Computed values

Ag3PS4 (Pmn21), gap: G0W0, wavelength: 193, period: 100, width: 30, height: 150 by r2SCAN+rVV10 with the gap of G₀W₀@r2SCAN, with independent particles -> Re(ñ) of the film at 193 nm 2.30, film extinction coefficient at 193 nm 1.35
Ca2AlTaO6 (Fm-3m) by DD-RSH-CAM -> theoretical minimum direct band gap 6.400 eV
KBaBi2O6 (potassium barium bismuth oxide) (Fm-3m) by DFT-r2SCAN -> transparency bandwidth above the lowest plasmon energy 0.36 eV, hyperbolic window width ΔE 0.00 eV, C* 10, lightness index L* 35, color coordinate a* -7, CIELAB yellow-blue coordinate b* -7
Ga4BiAs3 (P-43m) by GW (G₀W₀@HSE06) -> theoretical energy band gap 0.40 eV
Co2Al2PbSi (cobalt aluminum lead silicide) (Imma) by DFT-HSE06 -> theoretical energy band gap 0.00 eV
NbRh5Ge (niobium rhodium germanide) (P4/mmm) by DFT-r2SCAN -> interband part of Im ε(ω) at a photon energy of 3 eV 29, interband part of Im ε(ω) at a photon energy of 5 eV 8.5
BaMgAg2Au4 intermetallic (R-3m) by DFT-r2SCAN -> density of states at the Fermi energy including spin-orbit interaction 0.45 per eV per atom
BaAu3Ga2 intermetallic (Cmcm) by DFT-r2SCAN -> 4p orbital population per Ga atom (occupied states) 2.6, occupied Ga 4p band center relative to the Fermi level -3.66 eV